DFT results

Task: estimate the AMSET without the carriers' screening of phonons (r2SCAN's bands fitted to HSE06's, with spin-orbit coupling) result for InGa3Se4 (space group P63mc).
Answer: fraction of electron scattering due to polar phonons in the pure crystal at 900 K 89 %, ratio of the maximum n-type power factor along the best axis to the worst-axis power factor at the same carrier concentration (AMSET, 900 K) 23.0, AMSET-calculated best-axis power factor (PF) at 900 K, maximized over electron concentration 21.3 μW/(cm K²), electrical conductivity σ calculated with AMSET for 10¹⁹ cm⁻³ electron doping at 900 K 91 S/cm and AMSET carrier mobility at an n-type doping level of 10¹⁹ cm⁻³ and T = 900 K 57 cm²/(V s)